Computed values

| compound | symmetry | theory | remark | result |
|---|---|---|---|---|
| Sc4SbAs2Se | #10 | r2SCAN | - | energy of formation -1.55 eV per atom |
| LiInS2 | #166 | PBEsol+D3 | - | lowest optical phonon at the zone centre (negative if imaginary) 157.5 cm⁻¹ |
| film of bcc Cs (100) on monoclinic Pb2O3 (10-1) | - | r2SCAN+rVV10 | this method failed a lab check: work of separation | work of separation 1.59 J/m² |
| RaHfAs2 | R-3m | r2SCAN+rVV10 | - | mean Bader charge (Ra) 1.28 e; mean Bader charge (Hf) 1.87 e; mean Bader charge (As) -1.58 e |